Simulation summary

C8H15AlN4O8P2 (P-1, triclinic) by r2SCAN+rVV10 => elastic constant C45 -0.8 GPa, elastic constant C46 2.9 GPa, elastic constant C56 -3.4 GPa
LiNH2SO3 (Pca21) by r2SCAN meta-GGA => elastic constant C44 15.5 GPa, elastic constant C55 9.4 GPa, elastic constant C66 8.6 GPa